When cubic Ga3AlMn4Ir4Fe4 [P-43m] is calculated with r²SCAN (remark: another spin order may be lower), the net magnetic moment is 27.93 μB per formula unit.